First-principles data

compound; symmetry; system; experimental value; method; remark; result
ScWO4 (scandium tungsten oxide); C2/m; -; -; r²SCAN; -; "density 7.04 g/cm³; energy above competing phases 26 meV/atom; cohesive energy 6.80 eV/atom"
BiZr2O2; I4/mmm; -; -; r2SCAN+rVV10; -; "density 8.72 g/cm³; energy above competing phases 56 meV/atom; cohesive energy 6.47 eV/atom; states at Fermi level 0.30 per eV per atom"
Ga2CuAgTe3Se; P1; ordered P1 structure with 50% unlike-atom pairs; -; r²SCAN; -; "density 5.788 g/cm³; mean distance to the nearest neighbour 2.519 Å; lattice constant a 7.390 Å; lattice constant b 7.409 Å; lattice constant c 8.584 Å"
W2Cu4BiTlO12; P212121; -; -; r2SCAN+U; -; "density 7.38 g/cm³; energy above competing phases 81 meV/atom"
ThSi (thorium monosilicide); Cmcm; non-spin-polarized; ThSi (B27, Pnma): density = 9.03 g/cm³ (calculated from lattice constants, X-ray); r²SCAN; -; "density 8.84 g/cm³; cohesive energy 6.01 eV/atom; states at Fermi level 0.57 per eV per atom"
Ba3BiO6 (barium bismuth oxide); R-3; -; -; r²SCAN; -; density 6.44 g/cm³
amorphous Al58Si25P17 oxide; -; -; -; r2SCAN+rVV10; a learned potential made the glass; "density 2.651 g/cm³; Young's modulus 92.695 GPa; mean coordination of the cations 4.243; mean bond length 1.710 Å; formation energy -2.971 eV/atom"
intermetallic Rh6Ga19; C2/m; -; -; r²SCAN; -; "density 8.07 g/cm³; energy above competing phases 46 meV/atom; cohesive energy 3.85 eV/atom; states at Fermi level 0.18 per eV per atom"
Re3FeRu2B6 (rhenium iron ruthenium boride); P-6m2; -; -; r²SCAN; -; "density 11.90 g/cm³; energy above competing phases 76 meV/atom; cohesive energy 6.71 eV/atom; states at Fermi level 0.34 per eV per atom"
glassy zirconium lanthanum oxynitride (La/(Zr+La) = 0.15, N/(N+O) = 0.3); -; -; -; r2SCAN+rVV10; a learned potential made the glass; density 5.61 g/cm³
wurtzite beryllium monoxide; P63mc; -; density = 3.03 g/cm³ (wurtzite), cohesive energy = 6.09 eV per atom; r²SCAN; -; "density 3.02 g/cm³; energy above competing phases -2959 meV/atom; cohesive energy 6.28 eV/atom"
Ca7BeMn8Te8O48; P1; -; -; r2SCAN+U; -; "density 4.69 g/cm³; energy above competing phases 22 meV/atom"
SnV2O5 (tin vanadium oxide); Cc; -; -; r2SCAN+U+rVV10; -; "density 5.61 g/cm³; energy above competing phases 53 meV/atom"
glassy Si0.56Mg0.44O1.56; -; -; -; r2SCAN+rVV10; a learned potential made the glass; "density 2.722 g/cm³; Young's modulus 93.201 GPa; mean coordination of the cations 4.345; mean bond length 1.820 Å; formation energy -2.983 eV/atom"
Tb2CuGe6 (terbium copper germanide); Amm2; -; -; r²SCAN; -; density 7.76 g/cm³
intermetallic MgCuIn; F-43m; -; -; r2SCAN+rVV10; -; "density 5.69 g/cm³; energy above competing phases 54 meV/atom; cohesive energy 2.94 eV/atom; states at Fermi level 0.38 per eV per atom"
intermetallic Ca2Sc3RuSn2; P4/mmm; -; -; r²SCAN; -; "density 4.50 g/cm³; energy above competing phases 7 meV/atom; cohesive energy 4.33 eV/atom; states at Fermi level 0.17 per eV per atom"
ScIrS3 (scandium iridium sulfide); P2/c; -; -; r2SCAN+rVV10; -; "density 6.28 g/cm³; cohesive energy 5.44 eV/atom"
Zn4CuCaBaGe3; P-4m2; superlattice with a 2 + 2 repeat; -; r²SCAN; -; "density 6.062 g/cm³; mean distance to the nearest neighbour 2.676 Å; lattice constant a 4.275 Å; lattice constant c 21.59 Å; mean distance from Ca to its 16 nearest neighbours 3.317 Å; mean distance from Ba to its 16 nearest neighbours 3.417 Å"
Pb5Si3 (lead silicide); Amm2; -; -; r²SCAN; -; "density 7.187 g/cm³; mean distance to the nearest neighbour 2.607 Å; lattice constant a 4.495 Å; lattice constant b 8.049 Å; lattice constant c 14.31 Å; mean distance from Pb to its 4 nearest neighbours 2.962 Å"
InO (indium(II) oxide); Fm-3m; non-spin-polarized; -; r²SCAN; -; "density 6.78 g/cm³; cohesive energy 3.87 eV/atom; states at Fermi level 0.011 per eV per atom"
SrRu2Te5; C2/c; -; -; r²SCAN; -; "density 7.00 g/cm³; energy above competing phases 126 meV/atom; cohesive energy 3.90 eV/atom"
Sr4SnO5 (strontium tin oxide); P-1; -; -; r²SCAN; -; "density 5.13 g/cm³; energy above competing phases 109 meV/atom; cohesive energy 5.07 eV/atom"
PbHgBe2Te4 (lead mercury beryllium telluride); P3m1; -; -; r²SCAN; -; "density 6.419 g/cm³; mean distance to the nearest neighbour 2.639 Å; lattice constant a 4.191 Å; lattice constant c 15.92 Å; mean distance from the Pb site to its 4 nearest neighbours 3.132 Å"